r2SCAN meta-GGA run on Au2Ba8RhSb (P2/m, No. 10) finished: principal component of the electric field gradient at the rhodium site = -2.68 ×10²¹ V/m², principal component of the electric field gradient at the antimony site = 6.07 ×10²¹ V/m², asymmetry parameter of the electric field gradient at Sb = 0.44, size of the Sb NMR quadrupolar coupling C_Q = 79.7 MHz, frequency of the uppermost Sb NQR line = 23.1 MHz
r2SCAN meta-GGA run on Hf3NP (Cmcm, No. 63) finished: bulk modulus K = 194 GPa
GGA-PBEsol run on Cd2SSe3Zn2 (P3m1, No. 156) (remark: doubtful) finished: average electronic part of the relative permittivity = 7.331, n_avg (long-wavelength limit, mean over directions) = 2.708
r2SCAN meta-GGA run on AgLa3Pd3 (C2/m, No. 12) finished: average Bader volume per La atom = 23.7 Å3, average Bader volume per Pd atom = 26.7 Å3, average Bader volume per Ag atom = 22.3 Å3